Calculated properties

r²SCAN run on AlFe4VTi2 (space group P4/mmm) finished: net magnetic moment = 0.00 μB/formula unit
HSE06 run on NiCoPd8Fe6 (space group Cmmm) (remark: another spin order may be lower) finished: total magnetization per formula unit = 25.63 Bohr magnetons
PBEsol run on Cu8Co3 (space group C2/m) (remark: another spin order may be lower) finished: magnetic moment = 4.79 μB per formula unit
vdW-DF-cx run on Au3Cu3Ni2 (space group P2/m) finished: magnetic moment = 0.41 μB/formula unit
r²SCAN run on Rh3Sm2Ge (space group R-3m) (remark: 4f moments left out) finished: total magnetic moment = 0.00 μB per formula unit
r²SCAN run on CsCu3O2 (space group P-3m1) finished: total magnetic moment per formula unit = 0.00 μB
r2SCAN+U run on PtFe2Ba3O9 (space group P-3m1) finished: total magnetic moment per formula unit = 0.00 μB
r²SCAN run on W2TiN5 (space group Cmcm) finished: magnetic moment = 0.00 μB/formula unit
r²SCAN run on MnV4B2P (space group I4/mcm) finished: magnetic moment per formula unit = 0.00 μB
r²SCAN run on MgSc4S8H2 (space group Imm2) finished: total magnetization per formula unit = 0.00 Bohr magnetons
r2SCAN+U run on KCrVF6 (space group Pmmm) finished: magnetic moment = 0.53 μB/formula unit
SOGGA run on CoFeNi2 (space group I-4m2) (remark: another spin order may be lower) finished: total spin moment per formula unit = 5.44 μB
r2SCAN+rVV10 run on La2O2Se (space group P-3m1) finished: magnetic moment = 0.00 μB per formula unit
HSE06 run on CaGeN2 (space group Pbca) finished: total magnetic moment = 0.00 μB per formula unit
r2SCAN+U run on TiMnCa2O6 (space group P2_1/c) finished: total magnetization per formula unit = 0.00 Bohr magnetons
HSE06 run on Cu32Ba16O31S (space group Imm2) finished: total magnetization per formula unit = 0.00 Bohr magnetons
rVV10 run on BaFe2Se3 (space group Pnma) (remark: in its own antiferromagnetic order) finished: magnetic moment per formula unit = 0.00 μB
r²SCAN run on VTi2NaSe4 (space group C2/m) finished: total spin moment = 0.00 μB/formula unit
LDA run on RuCoGeSi (space group P21) finished: total magnetization per formula unit = 0.00 Bohr magnetons
r²SCAN run on Sc3Mg7N2 (space group P-3m1) (remark: the magnetic order is undecided) finished: total magnetic moment = 0.00 μB per formula unit
r²SCAN run on Cu3BaSbO5 (space group P2/c) finished: total magnetic moment per formula unit = 0.00 μB
r²SCAN run on NbZr5N6 (space group C2/m) finished: total spin moment per formula unit = 0.00 μB
HSE06 run on WNiGdNaO6 (space group P2_1) finished: total magnetic moment = 0.00 μB per formula unit
r2SCAN+U run on Ni10Ge3O16 (space group R-3m) (remark: the magnetic order is undecided) finished: magnetic moment = 8.00 μB per formula unit